Calculated properties

tetragonal CsHf2P2 (space group I4/mmm, #139) by PBE -> volume of the conventional unit cell (10 atoms) 301.0 Å³, volume per atom 30.10 Å³